Within DFT (r2SCAN), tetragonal Zr3Pd2Zn (space group P4mm) is found to have a resistivity–mean free path product along the worst axis of 33.0 ×10⁻¹⁶ Ω m² and a transport spin polarisation of -15 %.
Within DFT (r2SCAN), Tm8Rh5C12 (space group C2/m) is found to have a resistivity–mean free path product along the worst axis of 67.5 ×10⁻¹⁶ Ω m².
hexagonal Sc3Zn4Ge2 (space group P-62m) was studied in DFT (r2SCAN), where its resistivity–mean free path product along the worst axis equals 27.4 ×10⁻¹⁶ Ω m².
HfV3Ga2N2 (space group P3m1) was studied in DFT (r2SCAN), where its resistivity–mean free path product along the worst axis equals 57.3 ×10⁻¹⁶ Ω m².
Within DFT (r2SCAN), monoclinic Mn2Pd2Au3 (space group C2/m) is found to have a resistivity–mean free path product along the worst axis of 24.7 ×10⁻¹⁶ Ω m².
Within DFT (r2SCAN), HoMn12 (space group I-4m2) is found to have a resistivity–mean free path product along the worst axis of 137 ×10⁻¹⁶ Ω m².
Within DFT (r2SCAN), monoclinic La6Rh3Cu (space group P2_1/m) is found to have a resistivity–mean free path product along the worst axis of 51.0 ×10⁻¹⁶ Ω m².
Within DFT (r2SCAN), rhombohedral SrAg3Au8 (space group R3m) is found to have a resistivity–mean free path product along the worst axis of 21.0 ×10⁻¹⁶ Ω m².
Ti9InGa2 (space group P4/mmm) was studied in DFT (r2SCAN), where its resistivity–mean free path product along the worst axis equals 19.9 ×10⁻¹⁶ Ω m².
Within DFT (r2SCAN), orthorhombic SrGa2Al (space group Pnma) is found to have a resistivity–mean free path product along the worst axis of 85.3 ×10⁻¹⁶ Ω m².
La4AsP2 (space group Cmcm) was studied in r2SCAN+rVV10, where its resistivity–mean free path product along the worst axis equals 185 ×10⁻¹⁶ Ω m².
orthorhombic ScRu3Al2 (space group Cmmm) was studied in DFT (r2SCAN), where its resistivity–mean free path product along the worst axis equals 11.7 ×10⁻¹⁶ Ω m² and its transport spin polarisation equals 5 %.
orthorhombic Ca3CuZn2 (space group Pnma) was studied in DFT (r2SCAN), where its resistivity–mean free path product along the worst axis equals 33.3 ×10⁻¹⁶ Ω m².
Within DFT (r2SCAN), LaZn4Ge3 (space group P4/mmm) is found to have a resistivity–mean free path product along the worst axis of 52.2 ×10⁻¹⁶ Ω m².
Within DFT (r2SCAN), hexagonal Mg5Pd2 (space group P6_3/mmc) is found to have a resistivity–mean free path product along the worst axis of 17.6 ×10⁻¹⁶ Ω m².
triclinic Sr4CoIr3O12 (space group P-1) was studied in r2SCAN+U, where its resistivity–mean free path product along the worst axis equals 166 ×10⁻¹⁶ Ω m² and its transport spin polarisation equals -99 %.
tetragonal La2MgPt4Sb3 (space group P-4m2) was studied in DFT (r2SCAN), where its resistivity–mean free path product along the worst axis equals 26.8 ×10⁻¹⁶ Ω m².
Within DFT (r2SCAN), tetragonal MgNb2Ru3 (space group P4/mmm) is found to have a resistivity–mean free path product along the worst axis of 50.9 ×10⁻¹⁶ Ω m².
Within DFT (r2SCAN), tetragonal Li3Pt2As (space group I4_1/amd) is found to have a resistivity–mean free path product along the worst axis of 30.2 ×10⁻¹⁶ Ω m².
tetragonal YCo2SiP (space group I4mm) was studied in DFT (r2SCAN), where its resistivity–mean free path product along the worst axis equals 16.1 ×10⁻¹⁶ Ω m² and its transport spin polarisation equals 18 %.
Within DFT (r2SCAN), SrNiCuGa (space group R3m) is found to have a resistivity–mean free path product along the worst axis of 36.2 ×10⁻¹⁶ Ω m².
Ti2ZnIn (space group I4/mmm) was studied in DFT (r2SCAN), where its resistivity–mean free path product along the worst axis equals 53.8 ×10⁻¹⁶ Ω m².
Within DFT (r2SCAN), RhPt5 (space group P4/mmm) is found to have a resistivity–mean free path product along the worst axis of 8.01 ×10⁻¹⁶ Ω m².
hexagonal ZrIrSi (space group P-62m) was studied in DFT (r2SCAN), where its resistivity–mean free path product along the worst axis equals 30.6 ×10⁻¹⁶ Ω m².